DFT results

Calculations on holes in palladium phosphide sulfide (space group Pbcn) with r2SCAN + SOC (remark: The undoped crystal's own electrons and holes change the coefficient by 10 μV/K or more up to 10¹⁹ per cm³ at 900 K, and the second set's often at heavier doping and lower temperature too. Those values, of which some even have their sign reversed, hang on the gap, and on giving electrons and holes the same relaxation time. r2SCAN usually makes a gap too narrow. HSE06 gives these bands a gap of 1.80 eV) yield a Seebeck coefficient at 900 K (doping 1e+19 per cm³) of 544 μV/K, a Seebeck coefficient at 900 K (doping 1e+20 per cm³) of 394 μV/K and a Seebeck coefficient at 900 K (doping 1e+21 per cm³) of 194 μV/K.

With DFT-r2SCAN, we obtain for Pd8BiP2 (space group C2/m) an elastic constant (C44) of 31.9 GPa, an elastic constant (C55) of 46.4 GPa, an elastic constant (C66) of 20.6 GPa, an elastic constant (C15) of -6.0 GPa, an elastic constant (C25) of -14.4 GPa and an elastic constant (C35) of -13.5 GPa.

With DFT-r2SCAN, we obtain for K2LaAcO4 (space group P2/m) a mean Bader charge (K) of 0.81 e, a mean Bader charge (La) of 2.05 e, a mean Bader charge (Ac) of 2.16 e and a mean Bader charge (O) of -1.46 e.

With DFT-PBEsol, we obtain for In6NPSb4 (space group Pmm2) a volume of 29 Å³ per atom.

Calculations on RbCdUBr6 (space group P-31c) with r2SCAN+U yield a nearest neighbours (Cd–Br) of 2.80 Å, a nearest neighbours (U–Br) of 2.93 Å and a nearest neighbours (Rb–Br) of 3.45 Å.

With r2SCAN+rVV10, we obtain for a Pb2OClF (010) [Cmme]/SnO (001) [P4/nmm] stack a work of separation of 0.218 J/m², a shortest distance across of 3.09 Å and an interface dipole of 0.0610 eV.

With DFT-r2SCAN, we obtain for Ca2InCuP2 (space group P-6m2) (on the lattice of Ca2AuCuP2) a mean distance to the nearest neighbour of 2.599 Å and a mean distance from the In site to its 3 nearest neighbours of 2.396 Å.

Calculations on K3CuMg2Cl9 (space group C2/m) with r2SCAN shifted to the HSE06 gap yield a refractive index at 589 nm (at 41° from c) of 1.74, a refractive index at 589 nm (along b) of 1.74 and a refractive index at 589 nm (at 43° from a) of 1.81.

With DFT-r2SCAN, we obtain for LaOs2Si2 (space group I4/mmm) an interband ε2 (3 eV) of 10 and an interband ε2 (5 eV) of 10.

With r2SCAN+rVV10, we obtain for Cs3SbO3 (space group P2_13) a bulk modulus of 23 GPa.

With r2SCAN+rVV10, we obtain for a CdS (110) [F-43m]/Rb2Se (110) [Fm-3m] stack a work of separation of 0.673 J/m², a shortest distance across of 2.64 Å and an interface dipole of 2.23 eV.

With r2SCAN+rVV10, we obtain for amorphous silicon aluminum hafnium oxynitride (Al/(Si+Al+Hf) = 0.32, Hf/(Si+Al+Hf) = 0.18, N/(N+O) = 0.5) (remark: a learned potential made the glass) a mean Born charge (Al) of 2.80 e, a mean Born charge (Hf) of 4.40 e, a mean Born charge (N) of -2.43 e, a mean Born charge (O) of -2.05 e and a mean Born charge (Si) of 3.23 e.